Simulation summary

## Ba5 Br3 P5 (C2/m)
r2SCAN+rVV10 results
conventional cell volume: 1695 Å³
number of formula units Z: 4

## CaHfO3 (Cmcm)
GGA-PBEsol results
volume of the conventional unit cell (20 atoms): 245.5 Å³

## Mo2SiS6 (Cmm2)
r2SCAN+rVV10 results
unit-cell volume: 799.2 Å³
number of atoms in the cell: 36

## SrHfCuAs2 (I-4m2)
r2SCAN+rVV10 results
unit cell volume (Z = 2): 220.6 Å³

## Au2 Co1 In1 Sb1 (P3m1)
SevenNet-l3i5 (machine-learned potential) results
conventional cell volume: 105.8 Å³
number of formula units Z: 1

## chromium diantimonide (CrSb2) (Pnnm)
GGA-PBEsol results
unit cell volume (Z = 2): 128.2 Å³
volume per atom: 21.37 Å³

## NbO-type tungsten mononitride
GGA-PBEsol results
conventional cell volume (Z = 3): 68.30 Å³
volume per atom: 11.38 Å³

## Co4GeBi (P-6m2)
SevenNet-0 (machine-learned potential) results
cell volume (Z = 1): 82.07 Å³

## Ag1 Ru1 (Pm-3m)
PET-MAD-S 1.6 (machine-learned potential) results
unit cell volume (Z = 1): 30.45 Å³
volume per atom: 15.22 Å³

## Ir2 Mn1 Ti1 (Fm-3m)
r²SCAN results
unit-cell volume (16 atoms): 231.7 Å³
volume per atom: 14.48 Å³

## V4CP2N (P-3m1)
vdW-DF3-opt2 results
unit-cell volume (8 atoms): 87.45 Å³

## Be2 Eu1 Rh2 (I4/mmm)
r²SCAN results
cell volume V (Z = 2): 161.6 Å³

## Bi2 La3 Sb3 Sc1 (P63/mcm)
r2SCAN+rVV10 results
cell volume V: 527.8 Å³
number of formula units Z: 2

## CoSi2 (P-3m1)
GGA-PBE results
cell volume (3 atoms): 37.08 Å³
volume per atom: 12.36 Å³

## zinc phosphide (Zn3P2) (Pn-3m)
GGA-PBE results
volume of the conventional unit cell: 186.1 Å³
number of atoms in the cell: 10

## In1 O3 Sb1 (R3c)
LDA results
unit cell volume (hexagonal axes): 428.5 Å³
number of atoms in the cell: 30